Simulation summary

We ran r2SCAN on Tm2O2(CN2) in P-3m1 (remark: 4f levels left out) and found that its energy above hull is 0.0 meV/atom and its density is 7.38 g/cm³.

When MgCoGe in P4/nmm is calculated with r2SCAN, the mean Bader charge (Mg) is 1.59 e, the mean Bader charge (Co) is -0.46 e and the mean Bader charge (Ge) is -1.13 e.

When Nb2Fe3Ir in P63/mmc is calculated with r2SCAN, the states at Fermi level with spin-orbit coupling is 0.89 per eV per atom and the cohesive energy with spin-orbit coupling is 5.70 eV/atom.

We ran r2SCAN+rVV10 with HSE06 band edges on a tetragonal Zr3GeO8 (001)/orthorhombic Si2N2O (110) stack and found that its valence offset (film less substrate) is -1.35 eV and its conduction offset (film less substrate) is -2.28 eV.

We ran r2SCAN on CaIn6Ga in P4/mmm and found that its absorption of a small sphere in water (400 to 700 nm) is 6.4 μm²/μm³ and its absorption of a small sphere in water (700 to 1350 nm) is 1.5 μm²/μm³.

When LiTl2ZnAlS4 in C222 is calculated with r2SCAN, the formation energy is -0.9 eV per atom.

We ran r2SCAN on the (10-10) surface of Dy3Hg5In in P63/mcm and found that its adsorption energy of whole H2 in r2SCAN is -0.23 eV.

We ran r2SCAN with HSE06 band edges on crystalline Zr on top of a-HfSiO4 (remark: a learned potential made the glass; doubtful) and found that its hole barrier is 4.92 eV.